{"compound": "gold gallium silicide (Au2GaSi2)", "space_group": "P-3m1", "method": "DFT (r2SCAN)", "unit cell volume [Å³]": 1570, "number of formula units Z": 16}
{"compound": "infinite-layer CaCuO2", "method": "hybrid DFT (HSE06)", "unit cell volume [Å³]": 46.85, "number of atoms in the cell": 4, "volume per atom [Å³]": 11.71}
{"compound": "MgZn2AsClI2", "space_group": "Pm", "method": "vdW-DF-C09", "volume of the unit cell [Å³]": 199.3, "number of formula units Z": 1, "volume per atom [Å³]": 28.47}
{"compound": "beryllium titanium nitride (BeTiN2)", "space_group": "P3m1", "method": "r2SCANh", "unit cell volume (Z = 1) [Å³]": 35.16}
{"compound": "BaEuCu2Se2F2", "space_group": "P4mm", "method": "DFT (r2SCAN)", "unit cell volume (8 atoms) [Å³]": 152.4}
{"compound": "Zr-Sn compound Zr5Sn3", "space_group": "P63/mcm", "method": "PET-OMat-S (machine-learned potential)", "volume of the unit cell (Z = 2) [Å³]": 366.0}
{"compound": "cesium rubidium tungsten bromide (Cs2RbWBr6)", "space_group": "Fm-3m", "method": "r2SCAN+D3(BJ)", "volume of the conventional unit cell (Z = 4) [Å³]": 1489, "volume per atom [Å³]": 37.23}
{"compound": "manganese nickel ruthenium silicide (MnNiRuSi)", "space_group": "F-43m", "method": "DFT (r2SCAN)", "cell volume (Z = 4) [Å³]": 196.5, "volume per atom [Å³]": 12.28}